Calculated properties

Compound	Space group	experiment	Functional	Calculated band gap [eV]
monoclinic BaSrGeS4	#11	-	r2SCAN	2.97
cubic NaRa4B3N6	#229	-	r2SCAN	1.93
monoclinic Bi2CrO4(SeO4)2	#15	-	HSE06	3.70
Tutton salt Cs2Mn(SO4)2·6H2O	-	-	HSE06	5.42
triclinic lithium silver platinum chloride Li2AgPtCl8	#2	-	HSE06	1.36
LiScSiO4	Pnma	-	HSE06	6.65
cubic Si3As2H6	#199	-	DD-RSH-CAM with spin-orbit coupling	6.63
rhombohedral chromium aluminum hydride CrAlH6	#148	-	HSE12s	2.96
tetragonal In	#139	band gap 0 eV (a metal, no gap)	AM05	0.00
rhombohedral intermetallic Ba2IrCu	#160	-	r2SCAN+rVV10	0.00
GaB4N4Sb	Imm2	-	HISS	0.00
trigonal NaNi(SO4)2	#147	-	HSE06	1.15
monoclinic Sb2O5	#15	Sb2O5 (phase not stated): band gap 3.0 eV (anodic passive film on the metal)	HSE06	2.33
Cu2HgSiSeS2Te	Cm	-	revM11	5.69
K2CaZr3O8	R3m	-	HSE06	5.79
monoclinic NaAs2S3	#8	-	HSE06	2.52